Calculated properties

Formula	Space group	System	Theory	Remark	Surface formation energy [J m⁻²]	experiment
Ca2CuFeO3S(1 0 2) surface	P4/nmm	-	r2SCAN	-	0.82	-
SrLaZnRuO6(1 1 1) surface	Pc	-	r2SCAN	may be polar	1.29	-
Fe3CoAl4(3 1 0) surface	Cmmm	-	r2SCAN	-	2.29	-
PrPtAl(0 0 1) surface	Pnma	top layer Pr, then Pt	r2SCAN	-	1.39	-
Mo5As4(1 0 0) surface	I4/m	top layer As, then Mo	r2SCAN	-	1.44	-
Ca2BN2H(2 1 0) surface	Pnma	-	r2SCAN	-	0.64	-
Ti2Mn3Si(10-12) surface	P63/mmc	-	r2SCAN	-	2.27	-
Fe3AlGe(0001) surface	R-3m	top layer a half layer of Ge, then Fe3Al	r2SCAN	-	1.61	-
orthorhombic SrPbO3(0 1 0) surface	-	-	r2SCAN	may be polar	0.99	-
rock-salt KF(1 0 0) surface	-	-	r2SCAN	-	0.23	-
CsBiTe2(20-21) surface	P-3m1	-	r²SCAN+rVV10	-	0.33	-
Sr2ScAlO5(4 1 1) surface	Ima2	-	r2SCAN	may be polar	1.47	-
AcInBiSb	P21/m	(11-2) surface	r2SCAN	-	0.52	-
CsRbO(11-20) surface	R3m	film thickness 4.1 Å	LDA	doubtful: it includes the strain energy of another functional's geometry	0.23	-
Bi2TeS5(1 2 1) surface	Pmmn	-	r²SCAN+rVV10	perhaps lowered by a distortion	0.32	-
hexagonal diamond Si(10-13) surface	P63/mmc	-	r2SCAN	-	1.58	Si (Fd-3m): surface energy = 1.24 J/m²